DFT results

According to DFT (r2SCAN), LaIrAs (space group P6_3/mmc, hexagonal) has an elastic constant (C11) of 196 GPa, an elastic constant (C12) of 157 GPa, an elastic constant (C13) of 73.0 GPa, an elastic constant (C33) of 136 GPa and an elastic constant (C44) of 34.2 GPa.